Computed values

Q: What does r2SCAN give for Sr2RhPt3Sn4 [P-4m2]?
A: The cell volume V is 228.3 Å³ and the number of atoms in the cell is 10.

Q: What does PBEsol give for Mg6RhAg2 [P-3m1]?
A: The cell volume V is 163.2 Å³, the number of formula units Z is 1 and the volume per atom is 18.13 Å³.

Q: What does r2SCAN+rVV10 give for Li2MgGeBr6 [R3]?
A: The cell volume V (hexagonal axes) is 743.1 Å³ and the number of formula units Z is 3.

Q: What does r2SCAN give for Sc3NiPd [P2_1/m]?
A: The cell volume V is 190.1 Å³, the number of atoms in the cell is 10 and the volume per atom is 19.01 Å³.